compound & space group & method & result \\
\hline
LiZn$_{2}$GaMg & I$\bar{4}$m2, no. 119 & PBEsol & volume of the conventional unit cell 186.3 Å³; number of atoms in the cell 10 \\
Sc$_{12}$RuAl$_{3}$ & P4/mmm, no. 123 & r2SCAN & conventional cell volume 342.4 Å³; number of atoms in the cell 16 \\
HfTiZr$_{2}$Se$_{2}$Te$_{6}$ & P1, no. 1 & rVV10 & unit cell volume (12 atoms) 351.8 Å³; volume per atom 29.32 Å³ \\
NiSe2 & P-3m1 & LDA & unit cell volume 52.31 Å³; number of atoms in the cell 3 \\
NaCrWS$_{4}$ & P2/m, no. 10 & PBEsol & unit cell volume (Z = 1) 134.7 Å³ \\
Cd$_{4}$S$_{3}$O & Pm$\bar{3}$m, no. 221 & MACE-MPA-0 (machine-learned potential) & unit cell volume (8 atoms) 152.0 Å³ \\
BN & P$\bar{6}$m2, no. 187 & rev-vdW-DF2 & unit cell volume 35.35 Å³; number of atoms in the cell 4 \\
MgCdZn$_{2}$S$_{4}$ & P$\bar{4}$2m, no. 111 & PET-MAD-S 1.6+D3(BJ) (machine-learned potential) & unit cell volume 170.7 Å³; number of formula units Z 1 \\
A15 Mo$_{3}$Sn & Pm$\bar{3}$n, no. 223 & r2SCAN & unit cell volume 132.7 Å³; number of atoms in the cell 8; volume per atom 16.58 Å³ \\
HfZr2GeO8 & I-4 & MACE-MPA-0 (machine-learned potential) & cell volume 270.6 Å³; number of atoms in the cell 24 \\
Ag$_{2}$Pd$_{3}$O$_{8}$ & Cm, no. 8 & PBEsol & volume of the conventional unit cell 319.0 Å³; number of atoms in the cell 26 \\
P$_{2}$H$_{4}$I$_{3}$ & C2/c, no. 15 & r2SCAN+rVV10 & cell volume 829.4 Å³; number of atoms in the cell 36; volume per atom 23.04 Å³ \\
LaNiBi & F-43m & r2SCAN & volume of the unit cell 301.4 Å³; number of atoms in the cell 12 \\
La$_{4}$MgZn$_{3}$ & Im$\bar{3}$m, no. 229 & r2SCAN & volume of the conventional unit cell 440.0 Å³; number of formula units Z 2 \\
Gd$_{3}$NpO$_{4}$Br$_{4}$ & Amm2, no. 38 & r2SCAN+rVV10 & unit cell volume 486.5 Å³; number of formula units Z 2 \\
MgHg$_{2}$Se$_{3}$ & Imm2, no. 44 & SevenNet-0 (machine-learned potential) & volume of the unit cell 355.0 Å³; number of formula units Z 2; volume per atom 29.58 Å³ \\